First-principles data

According to PET-OMat-S (machine-learned potential), InSb (Immm) has a unit-cell volume of 112.8 Å³ and a number of atoms in the cell of 4. At the rev-vdW-DF2 level, GaAsS3 (Cmc2_1) shows a unit-cell volume of 435.0 Å³, a number of atoms in the cell of 20 and a volume per atom of 21.75 Å³. At the r2SCAN+SOC level, WSO2 (Cmmm) shows a unit-cell volume of 437.7 Å³ and a number of atoms in the cell of 24. According to PET-OMat-S (machine-learned potential), Zr2VCo2Cu (P21/m) has a unit-cell volume of 176.7 Å³ and a number of atoms in the cell of 12. At the LDA level, thallium tetrathiophosphate (Pnma) shows a unit-cell volume (Z = 4) of 781.8 Å³. According to EAM (force field), tetragonal CuZr2 has a unit-cell volume (6 atoms) of 118.7 Å³. According to r2SCAN+rVV10, Na5YO4 (Pbca) has a unit-cell volume of 1246 Å³, a number of atoms in the cell of 80 and a volume per atom of 15.57 Å³. According to r2SCAN+rVV10, Cs2RbMnCl6 (P21/c) has a unit-cell volume (Z = 2) of 632.6 Å³. According to OFR2, NbPt (Pmma) has a unit-cell volume of 63.92 Å³, a number of atoms in the cell of 4 and a volume per atom of 15.98 Å³. According to r2SCAN, ScTaS4 (I-4) has a unit-cell volume (12 atoms) of 350.5 Å³. At the r2SCAN level, MgZr2Rh3 (P-3m1) shows a unit-cell volume (Z = 1) of 100.7 Å³. According to vdW-DF, Ga5As2Sb3 (R3m) has a unit-cell volume (hexagonal axes) of 889.8 Å³ and a number of formula units Z of 3. According to r2SCAN, LaRh2Zn3 (P6/mmm) has a unit-cell volume (Z = 1) of 104.6 Å³. According to r2SCAN, MgPdPt (Pm) has a unit-cell volume of 91.68 Å³ and a number of formula units Z of 2. At the r2SCAN+rVV10 level, LaCoAl (Pbcm) shows a unit-cell volume of 233.9 Å³ and a number of atoms in the cell of 12. According to r2SCAN, MnTa2NbS6 (P-1) has a unit-cell volume (Z = 2) of 376.6 Å³.